Calculated properties

With r²SCAN+rVV10, we obtain for amorphous C:H (61 at.% C and 39 at.% H, ρ = 1.629 g/cm³) (remark: a learned potential made the glass; this method failed its lab check; its conductivities tend to be low) an Allen–Feldman thermal conductivity κ_AF at T = 600 K of 1.21 W m-1 K-1.
Calculations on amorphous La–Mg–Hf–O (27.5 at.% La, 9.4 at.% Mg, 4.1 at.% Hf and 58.9 at.% O) with r²SCAN+rVV10 (remark: a learned potential made the glass; this method failed its lab check; its conductivities tend to be low) yield an Allen–Feldman thermal conductivity κ_AF at T = 600 K of 0.867 W m-1 K-1.